Calculated properties

- AlGa2O6Sc [Cm, no. 8]: DFT-PBEsol cell volume 218.5 Å³, number of formula units Z 2, volume per atom 10.92 Å³
- Cd2HgTe4Zn [P1, no. 1]: hybrid DFT (HSE06) volume of the unit cell 269.2 Å³, number of formula units Z 1, volume per atom 33.65 Å³
- BaS3 [P-421m]: DFT (r2SCAN) volume of the conventional unit cell (8 atoms) 201.5 Å³
- TiPSe4 [P2/m]: rev-vdW-DF2 conventional cell volume (Z = 1) 131.9 Å³
- Mg2HgCdS4 [I-42m]: DFT (r2SCAN) unit cell volume (16 atoms) 385.9 Å³, volume per atom 24.12 Å³
- ZrNbMo2 [Fm-3m]: DFT (r2SCAN) volume of the unit cell (16 atoms) 280.0 Å³
- Co5IrNi4 [P3m1, no. 156]: MACE-MPA-0 (machine-learned potential) cell volume V (10 atoms) 114.8 Å³
- cubic BaO3Ru: DFT (r2SCAN) unit-cell volume (Z = 1) 64.70 Å³, volume per atom 12.94 Å³